## CuGaSeS [I2_12_12_1]
r2SCAN results
ωLO,max: 354 cm^-1

## LiLa2IrO6 [P21/c]
r2SCAN results
net magnetization: 0.0 μB per atom

## beryllium indium sulfide (BeIn2S4) [I-42m]
r2SCAN results
absolute value of eQV_zz/h at the indium nucleus: 19.7 MHz
highest zero-field quadrupole resonance frequency of the In nuclei: 3.28 MHz
main component Vzz of the EFG tensor at S: -10.5 ×10²¹ V/m²
sulfur electric field gradient (EFG) asymmetry parameter: 0.46
absolute value of eQV_zz/h at the sulfur nucleus: 17.6 MHz
highest zero-field quadrupole resonance frequency of the S nuclei: 9.08 MHz

## hafnium zirconium niobium silicide (HfZrNb2Si2) [I4mm]
r2SCAN results
lattice constant a: 3.820 Å
cell parameter along the c axis: 14.73 Å
density: 7.908 g/cm³
average nearest-neighbor distance ⟨dNN⟩: 2.737 Å

## hexagonal GaN, nearest-neighbor Ca_Ga–Mn_Ga pair
HSE06 results
total magnetization for charge state q = +1: 2 Bohr magnetons
total magnetization for charge state q = 0: 3 Bohr magnetons
total magnetization for charge state q = -1: 4 Bohr magnetons
total magnetization for charge state q = -2: 5 Bohr magnetons

## hafnium titanium oxide (Hf3TiO8) [C2/m], -2.4% (001) biaxial strain, out-of-plane dimension fixed
r2SCAN+D3(BJ) results
wavenumber of the lowest-lying optical phonon at the Brillouin zone centre (negative if imaginary): 70.10 cm^-1
average high-frequency dielectric constant: 4.950
static refractive index n(0) averaged over directions: 2.225

## P4ON6 [Pnnm], Vac_N defect, site multiplicity 8, Wyckoff letter h, frac. coords 0.18 0.88 0.3
r2SCAN with HSE06 band edges results
remark: further charges may be stable
number of singly occupied orbitals in the +1 charge state: 0.00
number of singly occupied orbitals in the 0 charge state: 1
number of singly occupied orbitals in the -1 charge state: 0.00
number of singly occupied orbitals in the -2 charge state: 1
number of singly occupied orbitals in the -3 charge state: 0.00

## CsV2TeO8 [P-3]
r2SCAN results
average volume per atom: 18 Å³ per atom

## Cs2CaPu3O12 [P-1]
r2SCAN results
remark: has imaginary modes
minimum phonon frequency (negative if imaginary): -52 cm^-1
phonon cut-off frequency ν_max: 845 cm^-1
highest Γ-point LO phonon wavenumber: 796 cm^-1

## B2CS [I-42d], interstitial H, in the growth that favours it most
r2SCAN with HSE06 band edges results
formation energy at the VBM for charge state +1: 1.68 eV
formation energy at the VBM for charge state -1: 4.75 eV

## manganese gallium oxide (MnGa2O4) [P-3m1]
rVV10 results
remark: not the ground state
density: 5.125 g/cm³
average nearest-neighbor distance ⟨dNN⟩: 1.927 Å
lattice constant a: 3.219 Å
cell parameter along the c axis: 9.329 Å
mean Mn-site bond distance (CN = 6): 2.156 Å

## Ba3Cu4Zn2 [C2/m]
r2SCAN results
5p orbital population per Ba atom (occupied states): 6.0
occupied Ba 5p band centre relative to EF: -14.18 eV
3d orbital population per Cu atom (occupied states): 9.8
occupied Cu 3d band centre relative to EF: -2.97 eV
3d orbital population per Zn atom (occupied states): 10
occupied Zn 3d band centre relative to EF: -7.31 eV